Simulation summary

## ottemannite Sn2S3, H(i), in the growth that favours it most
r2SCAN+rVV10 with HSE06 band edges results
remark: further charges may be stable
formation energy with Fermi level in mid gap: 1.07 eV

## Hf3Ba2O8 [C2/m], Va(Hf), site 4h at 0 0.26 0.5, in the growth that favours it most
r2SCAN with HSE06 band edges results
remark: further charges may be stable
formation energy with Fermi level in mid gap: 2.22 eV